First-principles data

Within r²SCAN+U, AmTiSiO5 (Cc) is found to have an energy separation to the next valence band of the same spin of 0.18 eV.

Within DFT-r2SCAN, Li2PrNpO2Se2 (P4mm, #99) is found to have an energy separation to the next valence band of the same spin of 0.00 eV.